Pt(001)/C(111) (diamond type) by r²SCAN+rVV10 => metal–substrate distance 1.89 Å
Bi(0001) on LaOBr(001) (matlockite structure) by r²SCAN+rVV10 => metal–substrate distance 3.13 Å
Re(0001)/ZrO2(001) (baddeleyite type) by r²SCAN+rVV10 => metal–substrate distance 1.40 Å
Ir(001) on YAlO3(001) (orthorhombic perovskite structure) by r²SCAN+rVV10 => metal–substrate distance 1.71 Å
Co(0001)/zircon-type HfSiO4(100) by r²SCAN+rVV10 => metal–substrate distance 1.84 Å
Au(111)/wurtzite-type GaN(11−20) by r²SCAN+rVV10 => metal–substrate distance 2.15 Å
Li(110)/MnP-type NiGe(210) by r²SCAN+rVV10 => metal–substrate distance 1.36 Å
TaN(100)–phosphorene monolayer interface by r²SCAN+rVV10 (remark: the sheet didn't stay whole) => interlayer spacing at the contact 2.50 Å, WF of the contact 3.11 eV, vacuum level shift on adding the 2D layer 1.22 eV
Cu(001) on BaO-ended BaZrO3(001) (cubic perovskite structure) by r²SCAN+rVV10 => metal–substrate distance 2.44 Å
RuAl(110)/molybdite-type MoO3(100) by r²SCAN+rVV10 => metal–substrate distance 1.37 Å
Cd(0001)/lithium metasilicate-type Li2SiO3(100) by r²SCAN+rVV10 => metal–substrate distance 2.72 Å
In(101)/A-type sesquioxide-type La2O3(0001) by r²SCAN+rVV10 => metal–substrate distance 2.52 Å
Pd(111)/orthorhombic perovskite-type CaTiO3(001) by r²SCAN+rVV10 => metal–substrate distance 1.94 Å
Pd(111)/X1 oxyorthosilicate-type La2SiO5(−101) by r²SCAN+rVV10 => metal–substrate distance 1.97 Å
Ir(111)/rock salt-type BaO(001) by r²SCAN+rVV10 => metal–substrate distance 2.32 Å
Ta(110)/rock salt-type NaCl(001) by r²SCAN+rVV10 => metal–substrate distance 2.96 Å